crystal & space group & theory & remark & result \\
\hline
CaC2-type barium peroxide & - & OFR2 & - & cell volume V 96.72 Å³; number of atoms in the cell 6 \\
Ca8Pt2Sn & C2/m, #12 & DFT (r2SCAN) & - & unit cell volume (22 atoms) 670.8 Å³; volume per atom 30.49 Å³ \\
AgAlSe2 (silver aluminum diselenide) & Fdd2, #43 & DFT (PBEsol) & doubtful: it relaxed to a cell whose proportions differ from the given one's by over 8% & unit-cell volume (32 atoms) 770.4 Å³ \\
PbGeO2S2 & Cmmm & DFT (PBE) & - & volume of the unit cell (12 atoms) 211.1 Å³ \\
Cr2N (dichromium nitride) & P-31m, #162 & vdW-DF-cx & - & unit cell volume (9 atoms) 84.69 Å³ \\
TaSbSe5 & Cmcm, #63 & DFT (PBEsol) & - & cell volume (28 atoms) 1259 Å³ \\
BaPbTe2 & R-3m, #166 & r2SCAN+rVV10 & - & unit cell volume (hexagonal axes, 12 atoms) 463.8 Å³; volume per atom 38.65 Å³ \\
Zn2SSe & P3m1, #156 & Stillinger-Weber (force field) & - & cell volume V 85.70 Å³; number of formula units Z 1 \\
ordered FeSi4As1.5P2.5 & P1, #1 & DFT (r2SCAN) & - & volume of the unit cell 299.5 Å³; number of atoms in the cell 18 \\
Sr3YO & Pm-3m, #221 & SevenNet-l3i5 (machine-learned potential) & - & cell volume 159.7 Å³; number of formula units Z 1 \\
Ag2Cu5 & I4/mmm & DFT (PBEsol) & - & cell volume V 180.4 Å³; number of formula units Z 2 \\
K5Co2S6 & C2/m, #12 & DFT (r2SCAN) & - & conventional cell volume 752.7 Å³; number of formula units Z 2 \\
C3N3Cl3 (2,4,6-trichloro-1,3,5-triazine) & C2/c, #15 & r2SCAN+D4 & - & unit cell volume (36 atoms) 614.9 Å³; volume per atom 17.08 Å³ \\
BaNb7O9 & P4/mmm & DFT (r2SCAN) & - & unit cell volume 219.6 Å³; number of formula units Z 1 \\
RhAgPtAl5 & P3m1 & DFT (r2SCAN) & - & cell volume 125.9 Å³; number of atoms in the cell 8 \\
Ruddlesden-Popper barium orthostannate & - & DFT (r2SCAN) & - & unit-cell volume (14 atoms) 230.6 Å³ \\
Cr2RuBC & Pnnm & DFT (PBE) & - & unit cell volume (Z = 4) 192.2 Å³ \\
ordered Cs2Na0.5Li0.5SbCl6 & I4/mmm, #139 & DFT (PBEsol) & - & cell volume (40 atoms) 1196 Å³ \\
HfZrTiN3 & P3m1, #156 & PET-MAD-S 1.6 (machine-learned potential) & - & unit cell volume 66.85 Å³; number of formula units Z 1; volume per atom 11.14 Å³ \\
Ta3SiO6 & R-3m, #166 & DFT (r2SCAN) & - & unit cell volume (hexagonal axes) 832.8 Å³; number of formula units Z 6 \\
alpha-phosphorus sesquisulfide & - & r2SCAN+rVV10 & - & unit cell volume (56 atoms) 1371 Å³ \\
Mg3Be12Al2N12 & P-31m & hybrid DFT (HSE06) & - & volume of the conventional unit cell 213.4 Å³; number of formula units Z 1 \\
Sr2AuAl7 & P-4m2, #115 & SCAN & - & cell volume (10 atoms) 213.7 Å³ \\
GeOsSe & Pca21, #29 & r2SCAN+rVV10 & - & unit-cell volume 208.4 Å³; number of atoms in the cell 12 \\
N & R-3c & r2SCAN+D3(BJ) & doubtful: two programs disagree under rev-vdW-DF2 & cell volume V (hexagonal axes) 919.4 Å³; number of atoms in the cell 48 \\
Pt5Au & P4/mmm, #123 & DFT (PBEsol) & - & volume of the unit cell (Z = 1) 92.07 Å³; volume per atom 15.35 Å³ \\
ordered SrZr0.75Ti0.25O3 & Im-3m, #229 & SevenNet-0+D3(BJ) (machine-learned potential) & - & unit cell volume (40 atoms) 557.4 Å³ \\
Y2ScAu & Imm2, #44 & DFT (PBEsol) & - & unit cell volume 198.4 Å³; number of atoms in the cell 8 \\
CsAuP & Cmce, #64 & r2SCAN+rVV10 & - & conventional cell volume 721.7 Å³; number of formula units Z 8 \\
ordered Sr0.25Ca0.75O & Pm-3m, #221 & DFT-LDA & - & unit cell volume 112.2 Å³; number of atoms in the cell 8; volume per atom 14.02 Å³ \\
PdNi2Si4 & R-3m, #166 & DFT (r2SCAN) & - & cell volume (hexagonal axes) 284.6 Å³; number of atoms in the cell 21; volume per atom 13.55 Å³ \\
BaSr2Mg & Fm-3m, #225 & hybrid DFT (HSE06) & - & conventional cell volume (Z = 4) 738.3 Å³ \\